Simulation summary

AmO4SrV (I4mm) / r²SCAN+U / volume per atom 13.1 A^3/atom
Mo2O5Si (P63/mmc) / r²SCAN / volume per atom 10.7 A^3/atom
AlAsGaN (R3m) / PBEsol / volume per atom 16.3 A^3/atom
Bi2HfSb (Cmc21) / PBEsol / volume per atom 25.9 A^3/atom